the study of a defect in HSE06 (with r2SCAN+rVV10's lattice and size correction) run on Bi₃SbTe₆ [P2₁/m], Na_Sb finished: HSE06 defect acceptor level above the VBM = 0.36 eV, deepest defect transition level measured from the nearer of the VBM and CBM (HSE06) = 0.36 eV